With r2SCAN+rVV10, we obtain for haydeeite (Cu3MgO6H6Cl2) a shear modulus of 29.0 GPa, a Young's modulus of 73.2 GPa, a Poisson ratio of 0.26, a density of 3.39 g/cm³, a hydrostatic bulk modulus of 49.3 GPa and a universal anisotropy index of 0.52.
Calculations on Cu2Ta (P6/mmm, no. 191) with DFT (r2SCAN) yield a shear modulus of 88.2 GPa, a Young's modulus of 229 GPa, a Poisson ratio of 0.30, a density of 12.6 g/cm³, a hydrostatic bulk modulus of 192 GPa and a universal anisotropy index of 0.83.
Calculations on HfTi14Sn4TcO40 (P-1) with DFT (r2SCAN) yield a shear modulus of 99 GPa and a Young's modulus of 254 GPa.
Calculations on InAuS2 (R-3m, no. 166) with DFT (r2SCAN) yield a shear modulus of 15.7 GPa, a Young's modulus of 43.8 GPa, a Poisson ratio of 0.39, a density of 6.55 g/cm³, a hydrostatic bulk modulus of 58.8 GPa and a universal anisotropy index of 13.
With DFT (r2SCAN), we obtain for Sn12Ni4Y (Im-3, no. 204) a shear modulus of 28.9 GPa, a Young's modulus of 77.6 GPa, a Poisson ratio of 0.34, a density of 7.58 g/cm³, a hydrostatic bulk modulus of 81.0 GPa and a universal anisotropy index of 0.90.
Calculations on Pt2MnGa (I4/mmm) with DFT (r2SCAN) yield a shear modulus of 57.7 GPa, a Young's modulus of 157 GPa, a Poisson ratio of 0.36, a density of 14.6 g/cm³, a hydrostatic bulk modulus of 191 GPa and a universal anisotropy index of 3.1.
With DFT (r2SCAN), we obtain for Al3Ni2Ge (Pn-3m, no. 224) a shear modulus of 61 GPa and a Young's modulus of 159 GPa.
With r2SCAN+rVV10, we obtain for B24As3P (R3m, no. 160) a shear modulus of 188 GPa and a Young's modulus of 428 GPa.
With DFT (r2SCAN), we obtain for CdK4P2 (R-3m, no. 166) a shear modulus of 9 GPa and a Young's modulus of 22 GPa.
With DFT (r2SCAN), we obtain for Rh3Y2Si5 (C2/c, no. 15) a shear modulus of 72.5 GPa, a Young's modulus of 188 GPa, a Poisson ratio of 0.30, a density of 6.40 g/cm³, a hydrostatic bulk modulus of 156 GPa and a universal anisotropy index of 0.31.
Calculations on La5Pb3Se (P63/mcm) with DFT (r2SCAN) yield a shear modulus of 31 GPa and a Young's modulus of 78 GPa.
With r2SCAN+rVV10, we obtain for Sc2Te (P63/mmc) a shear modulus of 33 GPa and a Young's modulus of 84 GPa.
With r2SCAN+rVV10, we obtain for In2AlSb3 (Imm2) a shear modulus of 25 GPa and a Young's modulus of 65 GPa.
With DFT (r2SCAN), we obtain for ZrPd4Zn3 (R-3m) a shear modulus of 22.4 GPa, a Young's modulus of 64.1 GPa, a Poisson ratio of 0.43, a density of 9.78 g/cm³, a hydrostatic bulk modulus of 155 GPa and a universal anisotropy index of 26.
With DFT (r2SCAN), we obtain for FeB-type zirconium monogermanide a shear modulus of 75.8 GPa, a Young's modulus of 191 GPa, a Poisson ratio of 0.26, a density of 7.23 g/cm³, a hydrostatic bulk modulus of 132 GPa and a universal anisotropy index of 0.66.
With DFT (r2SCAN), we obtain for Sc3Pt2AuIn3 (P-62m) a shear modulus of 50.3 GPa, a Young's modulus of 132 GPa, a Poisson ratio of 0.31, a density of 10 g/cm³, a hydrostatic bulk modulus of 112 GPa and a universal anisotropy index of 0.50.
Calculations on ZnCu2Ni (P4/mmm, no. 123) with DFT (r2SCAN) yield a shear modulus of 69.7 GPa, a Young's modulus of 184 GPa, a Poisson ratio of 0.32, a density of 9.06 g/cm³, a hydrostatic bulk modulus of 167 GPa and a universal anisotropy index of 1.5.
Calculations on Ti3HfO8 (P-1, no. 2) with DFT (r2SCAN) yield a shear modulus of 70.3 GPa, a Young's modulus of 182 GPa, a Poisson ratio of 0.29, a density of 6.09 g/cm³, a hydrostatic bulk modulus of 112 GPa and a universal anisotropy index of 4.0.
Calculations on Zn4Au2Y (P42/mnm, no. 136) with DFT (r2SCAN) yield a shear modulus of 16.6 GPa, a Young's modulus of 47.2 GPa, a Poisson ratio of 0.42, a density of 10 g/cm³, a hydrostatic bulk modulus of 101 GPa and a universal anisotropy index of 4.6.
With DFT (r2SCAN), we obtain for Cu8Si (I4/mmm) a shear modulus of 53.4 GPa, a Young's modulus of 145 GPa, a Poisson ratio of 0.35, a density of 8.60 g/cm³, a hydrostatic bulk modulus of 166 GPa and a universal anisotropy index of 2.5.
Calculations on LuNb5C6 (C2/m) with DFT (r2SCAN) yield a shear modulus of 205 GPa and a Young's modulus of 495 GPa.
Calculations on PdCsCl3 (Ibam, no. 72) with r2SCAN+rVV10 yield a shear modulus of 7.0 GPa, a Young's modulus of 18.5 GPa, a Poisson ratio of 0.32, a density of 3.86 g/cm³, a hydrostatic bulk modulus of 13.5 GPa and a universal anisotropy index of 5.3.
As measured, GeTeSe (α) has a density of 5.6 g/cm³. With r2SCAN+rVV10, we obtain for GeTeSe (P1, no. 1) a shear modulus of 9.9 GPa, a Young's modulus of 25.8 GPa, a Poisson ratio of 0.31, a density of 4.99 g/cm³, a hydrostatic bulk modulus of 19.6 GPa and a universal anisotropy index of 6.8.
Calculations on PtNb (P4/mmm, no. 123) with DFT (r2SCAN) yield a shear modulus of 124 GPa, a Young's modulus of 318 GPa, a Poisson ratio of 0.29, a density of 14.8 g/cm³, a hydrostatic bulk modulus of 248 GPa and a universal anisotropy index of 1.0.
Calculations on Sb4Te5Se (Cm, no. 8) with r2SCAN+rVV10 yield a shear modulus of 20 GPa and a Young's modulus of 49 GPa.
Calculations on Sr7Ba5 (C2/m, no. 12) with DFT (r2SCAN) yield a shear modulus of 5.8 GPa, a Young's modulus of 14.6 GPa, a Poisson ratio of 0.26, a density of 3.03 g/cm³, a hydrostatic bulk modulus of 10.0 GPa and a universal anisotropy index of 3.7.
Calculations on Hf2ZnN (P63/mmc) with r2SCAN+rVV10 yield a shear modulus of 97 GPa and a Young's modulus of 241 GPa.
Calculations on InRh4Ca2Sb3 (P-4m2, no. 115) with DFT (r2SCAN) yield a shear modulus of 31.1 GPa, a Young's modulus of 85.2 GPa, a Poisson ratio of 0.37, a density of 7.68 g/cm³, a hydrostatic bulk modulus of 107 GPa and a universal anisotropy index of 0.19.
With DFT (r2SCAN), we obtain for Al7Zn2Sr3 (R-3m, no. 166) a shear modulus of 44.7 GPa, a Young's modulus of 107 GPa, a Poisson ratio of 0.20, a density of 3.76 g/cm³, a hydrostatic bulk modulus of 58.4 GPa and a universal anisotropy index of 0.08.
With r2SCAN+rVV10, we obtain for Ag3GeTe4 (I-42m, no. 121) a shear modulus of 10 GPa and a Young's modulus of 27 GPa.
Calculations on UGdO4 (I41/amd, no. 141) with DFT (r2SCAN) yield a shear modulus of 47 GPa and a Young's modulus of 130 GPa.
With DFT (r2SCAN), we obtain for Ti(SeO3)2 (P21/c) a shear modulus of 19 GPa and a Young's modulus of 46 GPa.